Simulation summary

Within r2SCAN+rVV10, a KCl(100) (Fm-3m)/AlAs(110) (F-43m) junction is found to have a work of separation (WoS) of 0.279 J m-2, a smallest cross-interface atomic separation of 2.29 Å and an interface dipole potential of -1.82 eV.